{"compound": "Zn3HgS4", "space_group": "P63mc", "method": "MACE-MPA-0 (machine-learned potential)", "energy of mixing ΔE_mix (reference states: ZnS and HgS, both in space group P63mc) [meV per atom]": 11.49}